Simulation summary

Formula & Symmetry & System & Theory & RPA site energy difference for adsorbed O (atop minus most favorable other site) [eV] \\
\hline
monoclinic NiRhTe$_{4}$ & C2/m, #12 & (31-1) slab, sites: 2 & the study of adsorption in the RPA (on RPBE's orbitals and structures) & 0.19 \\